DFT results

Calculations on a neutral O vacancy (site 1 of 2) in triclinic TlMo2O2Cl7 [P-1] (24-atom supercell, elemental reference states) with r2SCAN meta-GGA (remark: doubtful: it includes the strain energy of another functional's geometry) yield a defect formation enthalpy ΔHf of 3.44 eV.